Simulation summary

1. orthorhombic GaTaO4 (gallium orthotantalate) (space group Pbcn), (010) face, 17.4 Å slab: DFT-HSE06 calculated smallest direct gap 4.723 eV
2. triclinic C6H16Al2Cl4N2 (space group P-1), uniaxial strain ∥ [010]: -0.5%: MS1 calculated smallest direct gap 6.655 eV